Calculated properties

Ba2LaSe6Ta (R-3) / BLYP / cell volume (hexagonal axes) 992.1 Å³ / number of atoms in the cell 30